DFT results

With PBEsol on HSE06 bands, we obtain for holes in TeO3 [R-3c] (remark: At their thermal speed the carriers would travel less than 0.5 nm between collisions, so transport in bands, which the calculation assumes, doesn't hold) a μ_drift (∥ a, 300 K) of 3.3 cm²/Vs and a drift mobility along the c axis at 300 K of 5.3 cm²/Vs.

With r2SCAN meta-GGA, we obtain for BaMg5Ga2 [Immm, #71] an atomic volume of 25 Å3/atom.